Computed values

r2SCAN+U run on MnHfO3 (space group R-3, #148) finished: cell volume V (hexagonal axes, 30 atoms) = 366.3 Å³
r2SCAN+rVV10 run on Ba5GaI5 (space group C2/m, #12) finished: cell volume V = 1034 Å³, number of atoms in the cell = 22
r2SCAN+rVV10 run on BiMnSe2Br (space group C2/m, #12) finished: cell volume V (Z = 4) = 512.6 Å³
r²SCAN run on ZnO (space group Cmmm) finished: cell volume V = 127.3 Å³, number of atoms in the cell = 12
SevenNet-0 (machine-learned potential) run on Pb5CdS6 (space group C2/m, #12) finished: cell volume V (Z = 2) = 626.2 Å³
r2SCAN+rVV10 run on LiTcO2F4 (space group P-421m) finished: cell volume V (Z = 2) = 186.2 Å³, volume per atom = 11.64 Å³
MACE-MPA-0 (machine-learned potential) run on MoFePt2 (space group P4/mmm, #123) finished: cell volume V (Z = 1) = 59.01 Å³, volume per atom = 14.75 Å³
MACE-MPA-0 (machine-learned potential) run on K3Ta2PO9 (space group P-3m1, #164) finished: cell volume V (15 atoms) = 172.9 Å³, volume per atom = 11.53 Å³
vdW-DF-cx run on IrSCl (space group P6_3mc, #186) finished: cell volume V = 117.5 Å³, number of atoms in the cell = 6
r²SCAN run on TiRh5Zn4 (space group P4/mmm) finished: cell volume V (Z = 1) = 135.7 Å³
r²SCAN run on Co3PdSi8 (space group C2/m, #12) finished: cell volume V (24 atoms) = 316.9 Å³, volume per atom = 13.20 Å³
PET-OMAD-S (machine-learned potential) run on ZnAlGaSe4 (space group I-4) finished: cell volume V (Z = 2) = 329.5 Å³
r²SCAN run on MgTa (space group Pm-3m, #221) finished: cell volume V = 36.64 Å³, number of atoms in the cell = 2, volume per atom = 18.32 Å³
r²SCAN run on YBiI6 (space group R3, #146) finished: cell volume V (hexagonal axes) = 1106 Å³, number of formula units Z = 3, volume per atom = 46.08 Å³
GGA-PBEsol run on LiNaAg2I4 (space group I-42m, #121) finished: cell volume V = 563.0 Å³, number of formula units Z = 2, volume per atom = 35.19 Å³
r2SCAN+U run on CsUMoO6 (space group Imma) finished: cell volume V (36 atoms) = 619.2 Å³